Compound	Space group	Functional	Result
NiRa2Te3O12	No. 166	r²SCAN+U	average QTAIM atomic volume of Ra 30.9 Å3; average QTAIM atomic volume of Ni 8.7 Å3; average QTAIM atomic volume of Te 8.5 Å3; average QTAIM atomic volume of O 13.8 Å3
Sr6PtAg5	Cmmm	DFT-r2SCAN	average QTAIM atomic volume of Sr 20.7 Å3; average QTAIM atomic volume of Pt 39.0 Å3; average QTAIM atomic volume of Ag 35.9 Å3
Ni2Mg4La	No. 136	DFT-r2SCAN	average QTAIM atomic volume of La 24.2 Å3; average QTAIM atomic volume of Mg 9.4 Å3; average QTAIM atomic volume of Ni 39.1 Å3
LiRuGa2	Fm-3m	DFT-r2SCAN	average QTAIM atomic volume of Li 3.0 Å3; average QTAIM atomic volume of Ru 20.6 Å3; average QTAIM atomic volume of Ga 15.2 Å3
Al10Mn2Ca	No. 63	DFT-r2SCAN	average QTAIM atomic volume of Ca 13.4 Å3; average QTAIM atomic volume of Mn 21.0 Å3; average QTAIM atomic volume of Al 15.7 Å3
Pd3V	No. 139	DFT-r2SCAN	average QTAIM atomic volume of V 10.2 Å3; average QTAIM atomic volume of Pd 16.0 Å3
Ba4PdCu	P2/m	r²SCAN+rVV10	average QTAIM atomic volume of Ba 45.8 Å3; average QTAIM atomic volume of Pd 43.1 Å3; average QTAIM atomic volume of Cu 42.1 Å3
SnPt5Mn	No. 123	DFT-r2SCAN	average QTAIM atomic volume of Mn 9.6 Å3; average QTAIM atomic volume of Pt 18.5 Å3; average QTAIM atomic volume of Sn 15.9 Å3